First-principles data

Task: estimate the r²SCAN+rVV10 result for the cesium indium iodide CsInI2 [Pmma, no. 51].
Answer: net moment 0.00 μB per formula unit

Q: What does r²SCAN give for B27-titanium monoboride?
A: The net moment per formula unit is 0.00 μB.